Computed values

Crystal	Symmetry	Case	Method	Median free path (heat carriers) [nm]	Median speed (heat carriers) [km/s]	Median lifetime (heat carriers) [ps]
Na2UO4	Pbam	at 300 K	DFT-r2SCAN	14	2.8	3.9
Li2EuGeS4	I-42m	at 600 K	DFT-r2SCAN	8.5	2.3	3.4
Al4Mn2O18Si5	Cccm	T = 600 K	r2SCAN+U	25	3.7	6.4
CaLa2S2F4	I4/mmm	at 300 K	DFT-r2SCAN	18	2.9	6.0
As2Ba3P	P-62m	T = 300 K	r2SCAN+rVV10	28	1.8	13
EuVO4	I41/a	at 600 K	DFT-r2SCAN	15	2.9	4.1
Ca2KRbSb2	P4mm	T = 300 K	r2SCAN+rVV10	13	1.8	7.1
S2Sr3Te	P-3m1	T = 300 K	r2SCAN+rVV10	26	2.1	12